When ThCoSn (P-62m) is calculated with DFT-r2SCAN, the unit cell volume is 189.0 Å³ and the number of formula units Z is 3. When Ag3Ga7 (C2/m) is calculated with DFT-r2SCAN, the unit cell volume (Z = 2) is 350.4 Å³ and the volume per atom is 17.52 Å³. We ran optB88-vdW on TaMo2W3Al2 (C2) and found that its unit cell volume is 254.7 Å³ and its number of formula units Z is 2. We ran GFN1-xTB (tight binding) on B3N2As (I-4m2) and found that its unit cell volume (Z = 2) is 98.99 Å³ and its volume per atom is 8.249 Å³. When NiNb2S4Te2 (C2/m) is calculated with r2SCAN+D3(BJ), the unit cell volume is 381.7 Å³ and the number of formula units Z is 2. We ran DFT-PBE on Fe3Ge (Pm-3m) and found that its unit cell volume (Z = 1) is 48.74 Å³ and its volume per atom is 12.18 Å³. When HfZrCl4 (Pm) is calculated with HSE06+D3, the unit cell volume is 127.7 Å³, the number of formula units Z is 1 and the volume per atom is 21.28 Å³. We ran DFT-r2SCAN on rhombohedral Sb and found that its unit cell volume (hexagonal axes) is 187.7 Å³ and its number of atoms in the cell is 6. When Nb2Co21B6 (Fm-3m) is calculated with DFT-PBE, the unit cell volume is 1155 Å³ and the number of atoms in the cell is 116. When K3BiSc2Se6 (C2/m) is calculated with r2SCAN+rVV10, the unit cell volume is 651.4 Å³ and the number of atoms in the cell is 24. When Pd6GeSi2 (P-62m) is calculated with rVV10, the unit cell volume (Z = 1) is 135.9 Å³ and the volume per atom is 15.11 Å³. When FePd (I41/amd) is calculated with DFT (LDA), the unit cell volume is 102.3 Å³ and the number of atoms in the cell is 8. We ran DFT-r2SCAN on Ac2ScSiAs (P4/nmm) and found that its unit cell volume (Z = 2) is 306.3 Å³ and its volume per atom is 30.63 Å³. When HfNbO4 (I4_1md) is calculated with PET-OMat-S (machine-learned potential), the unit cell volume (24 atoms) is 301.6 Å³. We ran PET-OMat-S (machine-learned potential) on Ba4SbCl5 (Immm) and found that its unit cell volume (20 atoms) is 786.5 Å³. When ordered HgS0.5Te0.5 (P3m1) is calculated with PET-OMAD-S (machine-learned potential), the unit cell volume (4 atoms) is 119.4 Å³ and the volume per atom is 29.85 Å³. We ran r2SCANh on KLiSn2Te3 (Pmn21) and found that its unit cell volume is 454.7 Å³ and its number of atoms in the cell is 14. We ran r2SCAN+rVV10 on monoclinic Y2O3 (C2/m) and found that its unit cell volume is 408.9 Å³ and its number of atoms in the cell is 30. When Ca2CdZnSe4 (I-42m) is calculated with DFT-PBEsol, the unit cell volume is 470.2 Å³ and the number of formula units Z is 2. We ran DFT-r2SCAN on InGa3O6 (R3) and found that its unit cell volume (hexagonal axes) is 310.4 Å³ and its number of formula units Z is 3. When ScZr2Ge2 (P4/mbm) is calculated with DFT-r2SCAN, the unit cell volume (Z = 2) is 195.8 Å³ and the volume per atom is 19.58 Å³. We ran SevenNet-0 (machine-learned potential) on Al5PNAsSb2 (Cm) and found that its unit cell volume (20 atoms) is 432.4 Å³ and its volume per atom is 21.62 Å³. When brannerite-type MgV2O6 (C2/m) is calculated with r2SCAN+U+rVV10, the unit cell volume is 195.8 Å³, the number of atoms in the cell is 18 and the volume per atom is 10.88 Å³. We ran r2SCAN+U on BaNi3FeO8 (C2/m) and found that its unit cell volume is 360.1 Å³, its number of atoms in the cell is 26 and its volume per atom is 13.85 Å³. We ran PET-OMat-S (machine-learned potential) on Bi2S2Te (Immm) and found that its unit cell volume (Z = 2) is 336.5 Å³ and its volume per atom is 33.65 Å³. We ran DFT-PBEsol on ZrMoN2 (P-6m2) and found that its unit cell volume (Z = 1) is 50.25 Å³ and its volume per atom is 12.56 Å³. When Th3Si2 (P4/mbm) is calculated with DFT-PBEsol, the unit cell volume is 247.1 Å³, the number of atoms in the cell is 10 and the volume per atom is 24.71 Å³. When Ca4Ga3Ge (Pmm2) is calculated with DFT-PBEsol, the unit cell volume (Z = 1) is 201.3 Å³. When Ti2YS (R3m) is calculated with DFT-r2SCAN, the unit cell volume (hexagonal axes, Z = 3) is 245.2 Å³. When Sr(OH)2·2H2O (C2) is calculated with r2SCAN+rVV10, the unit cell volume (Z = 4) is 395.1 Å³. We ran DFT-r2SCAN on BaCu3PSe5 (P1) and found that its unit cell volume (Z = 8) is 1917 Å³. When RuAg (Pm-3m) is calculated with DFT-HSE06, the unit cell volume (2 atoms) is 30.36 Å³.